DFT results

DFT-PBE run on PtAu [P-6m2] finished: cell volume V = 33.76 Å³, number of formula units Z = 1, volume per atom = 16.88 Å³
r2SCAN+U run on Co2FeF6 [C2/m] finished: cell volume V = 210.8 Å³, number of atoms in the cell = 18, volume per atom = 11.71 Å³
DFT-HSE06 run on Sr3CaTi4O12 [Im-3m] finished: cell volume V = 468.0 Å³, number of formula units Z = 2
DFT-PBEsol run on Nb5Ga6 [Cmmm] finished: cell volume V = 356.8 Å³, number of atoms in the cell = 22, volume per atom = 16.22 Å³
DFT-r2SCAN run on Ba2Ir4Sn5 [Cmcm] finished: cell volume V (Z = 4) = 1072 Å³
DFT-PBE run on Sn2Ge3SiN8 [C2/m] finished: cell volume V = 312.9 Å³, number of formula units Z = 2
PET-OMat-S+D3(BJ) (machine-learned potential) run on SnGe5N8 [Pm] finished: cell volume V = 183.6 Å³, number of formula units Z = 1
DFT-r2SCAN run on Sr4CdHgAs4 [Cm] finished: cell volume V (20 atoms) = 579.2 Å³